Calculated properties

DFT (r2SCAN) run on tetragonal AlZnAgO₃ (No. 129) finished: volume of the conventional unit cell (12 atoms) = 138.7 Å³, volume per atom = 11.56 Å³
r2SCAN+D4 run on monoclinic C₂H₆SBr₂ (No. 11) finished: volume of the conventional unit cell = 310.9 Å³, number of formula units Z = 2
PET-OMat-S (machine-learned potential) run on trigonal Rb₃ClBr₂ (No. 164) finished: volume of the conventional unit cell = 247.8 Å³, number of formula units Z = 1
DFT-PBE run on cubic ZrO₂ finished: volume of the conventional unit cell = 133.8 Å³, number of atoms in the cell = 12
DFT (r2SCAN) run on D022 Al₃Nb (No. 139) finished: volume of the conventional unit cell (8 atoms) = 126.1 Å³
r2SCAN+rVV10 run on MgSb2Se4 (C2/m) finished: volume of the conventional unit cell (14 atoms) = 396.9 Å³
rev-vdW-DF2 run on hexagonal AlBNP (No. 187) finished: volume of the conventional unit cell (4 atoms) = 59.56 Å³, volume per atom = 14.89 Å³
PET-MAD-S 1.6 (machine-learned potential) run on tetragonal ZnCa₄O₅ (No. 87) finished: volume of the conventional unit cell = 259.0 Å³, number of formula units Z = 2
DFT-PBEsol run on monoclinic PtPd₃La₄Si₄ (No. 5) finished: volume of the conventional unit cell = 519.7 Å³, number of atoms in the cell = 24
PET-OMat-S (machine-learned potential) run on orthorhombic AlCaLiP₂ (No. 47) finished: volume of the conventional unit cell (5 atoms) = 119.5 Å³
MACE-MPA-0 (machine-learned potential) run on hexagonal AlNiAgHf (No. 186) finished: volume of the conventional unit cell (Z = 2) = 132.2 Å³, volume per atom = 16.53 Å³
MS0 run on tetragonal Al₈CoFeHf₂ (No. 139) finished: volume of the conventional unit cell = 365.3 Å³, number of atoms in the cell = 24
DFT (r2SCAN) run on orthorhombic AlCdLi₂ (No. 51) finished: volume of the conventional unit cell = 136.2 Å³, number of atoms in the cell = 8
PET-OMat-S (machine-learned potential) run on tetragonal TeMoO₆ (No. 123) finished: volume of the conventional unit cell = 111.2 Å³, number of atoms in the cell = 8
vdW-DF-C09 run on hexagonal InCuY (No. 194) finished: volume of the conventional unit cell = 124.1 Å³, number of formula units Z = 2
DFT (r2SCAN) run on tetragonal Cu₂AgO₄ (No. 88) finished: volume of the conventional unit cell (28 atoms) = 301.3 Å³, volume per atom = 10.76 Å³
DFT-PBEsol run on tetragonal Mo₃Ta₂Ti (No. 123) finished: volume of the conventional unit cell (6 atoms) = 96.13 Å³
r2SCAN+rVV10 run on orthorhombic ThSrS₃ (No. 62) finished: volume of the conventional unit cell (Z = 4) = 504.8 Å³
hybrid DFT (HSE06) run on BiNbO4 (I41/a) finished: volume of the conventional unit cell = 320.5 Å³, number of formula units Z = 4, volume per atom = 13.35 Å³
DFT-PBEsol run on tetragonal PbAlRe (No. 107) finished: volume of the conventional unit cell (Z = 2) = 104.5 Å³
DFT (r2SCAN) run on monoclinic WNiSe₄ (No. 13) finished: volume of the conventional unit cell = 230.8 Å³, number of formula units Z = 2
DFT (r2SCAN) run on orthorhombic Cu₃Li₇Na₄SiTe₉ (No. 20) finished: volume of the conventional unit cell (Z = 4) = 2332 Å³
DFT (r2SCAN) run on tetragonal CrBa₂F₆ (No. 127) finished: volume of the conventional unit cell (Z = 2) = 358.9 Å³
DFT (r2SCAN) run on Ba2Sb2O5 (P21/c) finished: volume of the conventional unit cell (Z = 2) = 324.5 Å³
r2SCAN+rVV10 run on monoclinic KSi₂N₃ (No. 14) finished: volume of the conventional unit cell (12 atoms) = 141.2 Å³
MACE-MPA-0 (machine-learned potential) run on rhombohedral Sn₃Si₂ (No. 160) finished: volume of the conventional unit cell (hexagonal axes) = 863.1 Å³, number of formula units Z = 6
DFT (r2SCAN) run on tetragonal Al₂Pd₅Ca₃ (No. 127) finished: volume of the conventional unit cell = 388.4 Å³, number of atoms in the cell = 20
rVV10 run on monoclinic PbSiO₃ (No. 13) finished: volume of the conventional unit cell (60 atoms) = 912.0 Å³
revPBE+D3 run on cubic K₂TeCl₆ (No. 225) finished: volume of the conventional unit cell = 1056 Å³, number of formula units Z = 4
GFN1-xTB (tight binding) run on rhombohedral AlGa₆P₆Sb (No. 160) finished: volume of the conventional unit cell (hexagonal axes, 42 atoms) = 972.3 Å³
DFT-PBE run on α-cristobalite SiO₂ finished: volume of the conventional unit cell (12 atoms) = 184.4 Å³
r2SCANh run on orthorhombic CaGe₂O₅ (No. 55) finished: volume of the conventional unit cell = 344.0 Å³, number of atoms in the cell = 32